{"compound": "MgRu2Ga2", "space_group": "P4/mbm", "method": "DFT (r2SCAN)", "energy above the ground-state hull [meV/atom]": 0.0, "cohesive energy of the solid [eV atom⁻¹]": 4.32, "total DOS at the Fermi energy [per eV per atom]": 0.36, "bare Sommerfeld coefficient [mJ/(mol K²)]": 4.25, "mass density [g cm⁻³]": 8.27}